{"formula": "Y2Au3Al5", "sg": "#72", "xc": "r2SCAN", "volume of the conventional unit cell (Z = 4) [Å³]": 774.4, "volume per atom [Å³]": 19.36}
{"formula": "RbAu2AsS4", "sg": "#23", "xc": "GAM", "cell volume V (16 atoms) [Å³]": 470.6}
{"formula": "In2Ga5P7", "sg": "#160", "xc": "r2SCAN", "unit cell volume (hexagonal axes) [Å³]": 913.6, "number of atoms in the cell": 42}
{"formula": "Zr2CuZn", "sg": "#123", "xc": "PBEsol", "cell volume [Å³]": 69.16, "number of atoms in the cell": 4}
{"formula": "ordered RbBr0.5I0.5", "sg": "#123", "xc": "PBE", "cell volume (4 atoms) [Å³]": 164.4, "volume per atom [Å³]": 41.10}
{"formula": "PbSn2Br2F4", "sg": "#12", "xc": "vdW-DF-cx", "unit cell volume [Å³]": 377.3, "number of atoms in the cell": 18}
{"formula": "Ta3NbN4", "sg": "#5", "xc": "PBEsol", "cell volume [Å³]": 170.5, "number of formula units Z": 2}
{"formula": "Ba5SnS6", "sg": "#12", "xc": "PBEsol", "unit-cell volume (24 atoms) [Å³]": 730.5, "volume per atom [Å³]": 30.44}
{"formula": "Rb(NH3)2I", "sg": "#15", "xc": "r2SCAN+rVV10", "cell volume [Å³]": 602.4, "number of formula units Z": 4}
{"formula": "Li2CaMoCl8", "sg": "#2", "xc": "r2SCAN+U+rVV10", "cell volume [Å³]": 286.6, "number of atoms in the cell": 12}
{"formula": "Cd6S5Se", "sg": "Cm", "xc": "PET-OMat-S (machine-learned potential)", "conventional cell volume [Å³]": 642.5, "number of formula units Z": 2}
{"formula": "cesium silver bismuth bromide", "sg": "#225", "xc": "PBE+D3", "unit cell volume (40 atoms) [Å³]": 1445}
{"formula": "Hf3ZrN4Cl4", "sg": "Cm", "xc": "SevenNet-l3i5+D3(BJ) (machine-learned potential)", "volume of the conventional unit cell (24 atoms) [Å³]": 406.9, "volume per atom [Å³]": 16.95}
{"formula": "Sr2Zn4AlInSi2", "sg": "#5", "xc": "HSE12", "volume of the conventional unit cell (20 atoms) [Å³]": 414.2, "volume per atom [Å³]": 20.71}
{"formula": "gallium(II) sulfide", "sg": "#166", "xc": "vdW-DF-cx", "unit cell volume (hexagonal axes, 12 atoms) [Å³]": 259.4, "volume per atom [Å³]": 21.62}
{"formula": "ZnSe", "sg": "P63mc", "xc": "PBEsol", "cell volume V (16 atoms) [Å³]": 359.2}
{"formula": "Ti8Si", "sg": "P-3m1", "xc": "r2SCAN", "volume of the unit cell (Z = 2) [Å³]": 295.9, "volume per atom [Å³]": 16.44}
{"formula": "Nb8Cu", "sg": "I4/mmm", "xc": "GFN1-xTB (tight binding)", "unit cell volume (18 atoms) [Å³]": 333.5, "volume per atom [Å³]": 18.53}
{"formula": "Sr2Ag2Sn", "sg": "#15", "xc": "r2SCAN", "volume of the unit cell (Z = 4) [Å³]": 556.2, "volume per atom [Å³]": 27.81}
{"formula": "Ag2Co2PtAl5", "sg": "C2/m", "xc": "PBEsol", "volume of the unit cell [Å³]": 274.0, "number of atoms in the cell": 20}
{"formula": "CsZn2UCl8", "sg": "#148", "xc": "r2SCAN+U", "volume of the conventional unit cell (hexagonal axes) [Å³]": 1059, "number of atoms in the cell": 36}
{"formula": "NbWO4", "sg": "#65", "xc": "PBEsol", "cell volume [Å³]": 135.6, "number of formula units Z": 2}
{"formula": "chlorine", "sg": "#64", "xc": "rev-vdW-DF2", "unit cell volume (8 atoms) [Å³]": 206.3}
{"formula": "Zn4SSe3", "sg": "R3m", "xc": "SevenNet-l3i5+D3(BJ) (machine-learned potential)", "cell volume (hexagonal axes, 24 atoms) [Å³]": 526.0, "volume per atom [Å³]": 21.92}